{"formula": "K2CePuO4", "sg": "P2/m", "xc": "HSE06", "theoretical band gap [eV]": 2.37}
{"formula": "KO3Zr", "sg": "#12", "xc": "r2SCAN+D3(BJ)", "theoretical band gap [eV]": 3.78}
{"formula": "HPSr", "sg": "#160", "xc": "HSE06", "theoretical band gap [eV]": 1.54}
{"formula": "Sr2TiRuO6", "sg": "Fm-3m", "xc": "HSE06", "theoretical band gap [eV]": 0.00}
{"formula": "chalcopyrite BeGeP2", "xc": "HSE06", "theoretical band gap [eV]": 1.61}
{"formula": "TaTi3S4Se4", "sg": "P3m1", "xc": "HSE06+D3(BJ)", "theoretical band gap [eV]": 0.00}
{"formula": "Ti2PSb", "sg": "P63/mmc", "case": "+2% uniaxial strain along [11-20]", "xc": "r2SCAN", "theoretical band gap [eV]": 0.00}
{"formula": "Cl6LiMoRb", "sg": "#5", "xc": "HSE06", "theoretical band gap [eV]": 1.55}